DFT results

formula  symmetry  functional  result
silver cyanide  R3m  r2SCAN  unit cell volume (hexagonal axes) 163.9 Å³; number of atoms in the cell 9
Co3Pt2Cu2  C2/m  MACE-MPA-0 (machine-learned potential)  unit cell volume 179.7 Å³; number of formula units Z 2; volume per atom 12.83 Å³
W2RuPt9  P4/mmm  PET-OMat-S (machine-learned potential)  unit cell volume (12 atoms) 186.3 Å³
BaMgBi2  P21/m  r2SCAN+rVV10  unit cell volume 273.7 Å³; number of atoms in the cell 8; volume per atom 34.21 Å³
ScPdAg  Fmm2  SevenNet-l3i5 (machine-learned potential)  unit cell volume (12 atoms) 218.6 Å³
Na3HF2  P-3m1  r2SCAN  unit cell volume (Z = 1) 75.37 Å³; volume per atom 12.56 Å³
AlB4Sb5  R3m  HISS  unit cell volume (hexagonal axes) 589.0 Å³; number of formula units Z 3; volume per atom 19.63 Å³
Hf2TiV2Se10  P-3m1  r2SCAN+rVV10  unit cell volume (15 atoms) 340.5 Å³
eta-AuSn4  Ccce  PBEsol  unit cell volume (20 atoms) 498.1 Å³
Ti4Mn3Rh  P4/mmm  r2SCAN  unit cell volume 107.4 Å³; number of atoms in the cell 8; volume per atom 13.42 Å³
TiTaGe2Si2  F222  HSE06  unit cell volume (24 atoms) 358.5 Å³
Cs2Ca2InCl7  I4/mmm  r2SCAN+rVV10  unit cell volume (24 atoms) 778.8 Å³
Y3MnO6  P1  r2SCAN+U  unit cell volume 133.9 Å³; number of formula units Z 1; volume per atom 13.39 Å³
ZB gallium(III) arsenide  -  PBEsol  unit cell volume (8 atoms) 181.4 Å³
K2U2TiS6  C2/m  r2SCAN+rVV10  unit cell volume (22 atoms) 581.2 Å³; volume per atom 26.42 Å³
LuAP  P63/mmc  HSE06  unit cell volume (Z = 2) 113.3 Å³